DFT results

According to r²SCAN, Nb2GaC MAX phase in P63/mmc has a mean on site force constant (Nb) of 272 N/m, a mean on site force constant (Ga) of 98 N/m and a mean on site force constant (C) of 254 N/m.

According to r²SCAN, SrPd2P2 in I4/mmm has a mean on site force constant (Sr) of 98 N/m, a mean on site force constant (Pd) of 54 N/m and a mean on site force constant (P) of 125 N/m.

At the r²SCAN+U level, U<sub>3</sub>O<sub>8</sub> (triuranium octaoxide) in Cmcm, #63 shows a mean on site force constant (U) of 482 N/m and a mean on site force constant (O) of 150 N/m.

At the r²SCAN level, Ba<sub>7</sub>Ir(BO<sub>3</sub>)<sub>6</sub> in R-3, #148 shows a mean on site force constant (Ba) of 106 N/m, a mean on site force constant (Ir) of 580 N/m, a mean on site force constant (B) of 586 N/m and a mean on site force constant (O) of 288 N/m.

According to r²SCAN, RuO<sub>2</sub> (ruthenium(IV) oxide) in P4<sub>2</sub>/mnm, #136 has a mean on site force constant (Ru) of 444 N/m and a mean on site force constant (O) of 241 N/m.